EAM (force field) run on TaTiMo2 (P2/m) finished: Hill-averaged shear modulus GH = 84.21 GPa, aggregate Young's modulus Y (VRH) = 221.0 GPa, Voigt-Reuss-Hill Poisson ratio ν_VRH = 0.312, aggregate compressional wave velocity VP = 5.405 km s⁻¹, transverse elastic wave velocity in the polycrystal = 2.826 km s⁻¹, Debye temperature ΘD from the average sound velocity = 369.2 K
DFT-PBEsol run on layered LiNbO2 finished: Hill-averaged shear modulus GH = 110.0 GPa, aggregate Young's modulus Y (VRH) = 270.2 GPa, C11 = 446.0 GPa, C12 = 119.6 GPa, C13 = 45.23 GPa
DFT-PBEsol run on Al3GaN4 (P-4m2) finished: Hill-averaged shear modulus GH = 115.4 GPa, aggregate Young's modulus Y (VRH) = 290.0 GPa, C11 = 393.1 GPa, C12 = 48.02 GPa, C13 = 156.4 GPa
PET-OMAD-S (machine-learned potential) run on RuPt2Te6 (C2/m) finished: Hill-averaged shear modulus GH = 20.50 GPa, aggregate Young's modulus Y (VRH) = 55.48 GPa
DFT-PBEsol run on calcite LuBO3 (R-3c) finished: Hill-averaged shear modulus GH = 66.08 GPa, aggregate Young's modulus Y (VRH) = 173.7 GPa, C11 = 295.3 GPa, C12 = 127.3 GPa, C13 = 111.2 GPa
SevenNet-l3i5 (machine-learned potential) run on B1 YAs, in the unit cell of YP finished: Hill-averaged shear modulus GH = 51.56 GPa, aggregate Young's modulus Y (VRH) = 133.3 GPa, C11 = 225.4 GPa, C12 = 47.89 GPa, C44 = 35.26 GPa
GFN1-xTB (tight binding) run on InGaAlP3 (Imm2) finished: Hill-averaged shear modulus GH = 33.39 GPa, aggregate Young's modulus Y (VRH) = 86.73 GPa, Voigt-Reuss-Hill Poisson ratio ν_VRH = 0.299, HV (empirical estimate) = 5.041 GPa, aggregate compressional wave velocity VP = 5.654 km s⁻¹, transverse elastic wave velocity in the polycrystal = 3.028 km s⁻¹
PET-OMat-S (machine-learned potential) run on PdAgSn2 (P-3m1) finished: Hill-averaged shear modulus GH = 13.20 GPa, aggregate Young's modulus Y (VRH) = 37.08 GPa, C11 = 70.04 GPa, C12 = 58.20 GPa, C13 = 58.97 GPa, C33 = 94.93 GPa